Calculated properties

r2SCAN meta-GGA run on Ta₂Ir₂InSb [I4̄2d, tetragonal] finished: me* in the ab plane = 0.33 m_e, electron effective mass along the c axis = 0.59 m_e
r2SCAN meta-GGA run on TlGeAsO₆ [P312, trigonal] finished: principal EFG component Vzz at the Tl site = -7.18 ×10²¹ V/m², EFG asymmetry (Tl) = 0.00, principal EFG component Vzz at the Ge site = 2.26 ×10²¹ V/m², EFG asymmetry (Ge) = 0.00, magnitude of the Ge quadrupole coupling constant = 10.7 MHz, highest nuclear quadrupole resonance frequency of germanium = 1.78 MHz
r2SCAN meta-GGA run on CdPo [F-43m] (remark: without scattering by electrons) finished: a-axis lattice thermal conductivity at 300 K (r2SCAN, phonon BTE) = 3.71 W m⁻¹ K⁻¹, lattice contribution to the thermal conductivity along b at 300 K (Boltzmann transport, r2SCAN meta-GGA) = 3.71 W m⁻¹ K⁻¹, lattice thermal conductivity along [001] at 300 K obtained by solving the BTE with r2SCAN force constants = 3.71 W m⁻¹ K⁻¹, isotropic average of the lattice thermal conductivity tensor at 300 K without isotopic disorder (phonon Boltzmann equation, r2SCAN meta-GGA) = 3.72 W m⁻¹ K⁻¹, r2SCAN Boltzmann-transport lattice thermal conductivity κl along the best-conducting direction at 300 K = 3.71 W m⁻¹ K⁻¹
r2SCAN+rVV10 run on BaIr [P6₃/mmc, hexagonal] finished: worst-axis resistivity scaling figure of merit ρ0 × λ = 143 ×10⁻¹⁶ Ω m², transport spin polarization = 17 %
GGA-PBEsol run on Rb4KH5 [R-3m], -3% biaxial strain in the (0001) plane finished: calculated min. direct gap = 2.733 eV
r2SCAN meta-GGA run on Sm₂Ru₃Ge₅ [Ibam, orthorhombic] finished: free-carrier plasma frequency = 1.44 eV, Fermi velocity vF (rms) = 3.39 ×10⁵ m/s, product of resistivity and mean free path = 88.1 ×10⁻¹⁶ Ω m², minimum plasma frequency = 0.86 eV, maximum plasma frequency = 1.89 eV, resistivity scaling figure of merit ρλ for the best axis = 56.6 ×10⁻¹⁶ Ω m²
GGA-PBEsol run on Ba2SrAs2 [P-3m1] finished: calculated energy band gap = 0.28 eV
r2SCAN meta-GGA run on IrPt₂Sn₄ [R3̄m, rhombohedral], (101̄1) slab, 10.9 Å thick finished: avg. NN distance rNN = 2.676 Å, film thickness t from the outermost nuclear positions = 9.296 Å, minimum nearest-neighbour distance = 2.640 Å
HSE12 run on PdAl₂ [Fm3̄m, cubic], under +4.5% shear between [110] and [001] finished: lowest zone-centre optic mode frequency (negative when imaginary) = 228.8 1/cm
r2SCAN+rVV10 run on ordered InSb₀.₅As₀.₅ [P4̄m2, tetragonal], temp. 300 K finished: lattice thermal conductivity κL = 12 W m⁻¹ K⁻¹, κL (isotopically pure) = 12 W m⁻¹ K⁻¹, lattice thermal conductivity at a grain size of 100 nm = 5.0 W m⁻¹ K⁻¹, lattice thermal diffusivity (D_lat) = 9.8 mm²/s, CV/V = 1.27 MJ/(m³ K), anharmonic phonon line width in % of frequency (heat-capacity-weighted average) = 1.1
HSE06+D3(BJ) run on Br₄I₃Cl [Imm2, orthorhombic] (remark: doubtful: it relaxed to a cell whose proportions differ from the given one's by over 8%) finished: volume = 34.0 Å^3/atom
r2SCAN and r2SCAN+rVV10 run on TeSe5 [C2] (remark: signs depend on the cell's orientation) finished: electro-optic coefficient r52 = 0.65 pm/V, electro-optic coefficient r41 = 0.28 pm/V
HSE06 hybrid DFT run on BiFeCl₄ [Pban, orthorhombic] finished: calculated energy band gap = 3.01 eV
r2SCAN+U run on Co₃In₂O₈ [C2/m, monoclinic] finished: net magnetic moment μ = 0.08 μB/atom
r2SCAN meta-GGA run on AgPt₂O₆ [P3̄1m, trigonal] finished: nearest-neighbour bond length d(Pt–O) = 1.97 Å, nearest-neighbour bond length d(Ag–O) = 2.25 Å
r2SCAN+rVV10 shifted to the HSE06 gap run on C₉H₇N₅ [P1̄, triclinic] finished: refractive index in the long-wavelength limit = 1.80, ion-clamped dielectric constant = 3.22, refractive index at 589 nm = 1.84, long-wavelength Δn = 0.318, optical anisotropy Δn (589 nm) = 0.368, constringence = 22